Calculated properties

Task: estimate the r2SCAN meta-GGA result for SrMo2O4(PO4)2 in P21/c, #14.
Answer: electron density of states mass 11 m_e, effective density of conduction states at 300 K 8.6e+20 per cm³, distance to the next conduction band 0.00 eV, hole mass 14 m_e, hole density of states mass 8.6 m_e and effective density of valence states at 300 K 6.4e+20 per cm³

Q: What does r2SCAN+U and HSE06 give for Ni3B7O13I in F-43c?
A: The static permittivity is 23.5.
In experiments on it, the static permittivity is 14 (boracite, along a, 260 K).

Q: What does r2SCAN meta-GGA give for Fe6Co in R-3?
A: The mean interband ε2 from 800 to 2500 nm is 21.

Q: What does r2SCAN+U give for pyrochlore Mn2In2O7?
A: The electrons per atom (filled shells, Mn 3d) is 4.7, the band centre from the valence band top (filled shells, Mn 3d) is -3.75 eV, the electrons per atom (filled shells, In 5s) is 0.5, the band centre from the valence band top (filled shells, In 5s) is -5.28 eV, the electrons per atom (filled shells, In 5p) is 0.7 and the band centre from the valence band top (filled shells, In 5p) is -3.64 eV.

Q: What does r2SCAN meta-GGA give for La3Mg11 in Immm, #71?
A: The electrons outside the atoms per formula unit is 0.82.

Task: estimate the r2SCAN meta-GGA result for SrCaMoTe4 in Pbam, #55.
Answer: volume 32.5 Å³ per atom

Task: estimate the r2SCAN meta-GGA result for a neutral Zn vacancy in Zn2OH(OH) in Cmc21 (Zn-rich).
Answer: defect formation energy 0.89 eV

Task: estimate the r2SCAN+rVV10 with HSE06 band edges result for Pna21 BiInO3(010) on Pbam PbZrO3(100).
Answer: valence offset (film less substrate) -1.18 eV